Within r2SCAN, MgHfTaN$_3$ (R3m) is found to have a unit cell volume (hexagonal axes) of 197.6 Å³, a number of formula units Z of 3 and a volume per atom of 10.98 Å³.

Ba$_3$Cu$_3$Ge$_{20}$ (Pm-3n) was studied in r2SCAN+rVV10, where its unit cell volume equals 1178 Å³ and its number of atoms in the cell equals 52.

HfPtS2Se2 (Pm) was studied in r2SCAN+D3(BJ), where its unit cell volume (6 atoms) equals 130.8 Å³.

SrMg$_2$PtGa (I4mm) was studied in PBEsol, where its unit cell volume equals 225.4 Å³, its number of atoms in the cell equals 10 and its volume per atom equals 22.54 Å³.

Y$_2$PdInSn$_4$ (P4/mmm) was studied in PET-OMat-S (machine-learned potential), where its unit cell volume (8 atoms) equals 192.9 Å³.

Within MACE-MPA-0 (machine-learned potential), AgInSTe (I2$_1$2$_1$2$_1$) is found to have a unit cell volume (Z = 4) of 478.4 Å³ and a volume per atom of 29.90 Å³.

CdZn$_4$Se$_5$ (I-4m2) was studied in MACE-MPA-0 (machine-learned potential), where its unit cell volume equals 498.4 Å³ and its number of formula units Z equals 2.

Within LDA, Mg$_2$PdNi (P4/mmm) is found to have a unit cell volume (4 atoms) of 56.44 Å³.

RbAlSbH (P6$_3$mc) was studied in r2SCAN, where its unit cell volume equals 220.9 Å³ and its number of formula units Z equals 2.

AuCu3-type YTl$_3$ was studied in optB88-vdW, where its unit cell volume (4 atoms) equals 109.4 Å³ and its volume per atom equals 27.34 Å³.

CoAl5 (P4/mmm) was studied in EAM (force field), where its unit cell volume (Z = 1) equals 93.93 Å³.

Li$_2$Mn$_2$(SO$_4$)$_3$ (I-4) was studied in r2SCAN+U, where its unit cell volume equals 538.5 Å³ and its number of atoms in the cell equals 38.

Within vdW-DF3-opt2, Ag$_3$Zn (I4/mmm) is found to have a unit cell volume of 131.6 Å³ and a number of formula units Z of 2.

TiSn3SSe7 (P3m1) was studied in HSE06+D3, where its unit cell volume (12 atoms) equals 302.5 Å³ and its volume per atom equals 25.21 Å³.

Within r2SCAN, Ta$_2$Cu (I4/mmm) is found to have a unit cell volume (Z = 2) of 96.12 Å³.

Within r2SCAN, LaIrGa$_2$Al$_4$ (P4/mmm) is found to have a unit cell volume of 150.2 Å³, a number of formula units Z of 1 and a volume per atom of 18.77 Å³.

Within B3LYP, A15 V$_3$Ir is found to have a unit cell volume (8 atoms) of 109.2 Å³.

Within HSEsol, MgGe26Te27 (Fm-3m) is found to have a unit cell volume (216 atoms) of 5543 Å³.

FeMn (P4/mmm) was studied in SevenNet-0 (machine-learned potential), where its unit cell volume (2 atoms) equals 21.03 Å³.

InAl$_3$As$_2$P$_2$ (P3m1) was studied in PET-OMAD-S (machine-learned potential), where its unit cell volume equals 182.9 Å³ and its number of formula units Z equals 1.

Within PBE, La$_5$YO$_9$ (P3m1) is found to have a unit cell volume of 242.1 Å³ and a number of atoms in the cell of 15.

Within r2SCAN, In$_2$GaAlO$_6$ (Cm) is found to have a unit cell volume of 232.5 Å³ and a number of formula units Z of 2.

purple plague (AuAl2) (Fm-3m) was studied in r2SCAN, where its unit cell volume equals 217.1 Å³ and its number of formula units Z equals 4.

Hf$_4$NiSi$_4$ (C2/m) was studied in r2SCAN, where its unit cell volume (36 atoms) equals 580.0 Å³.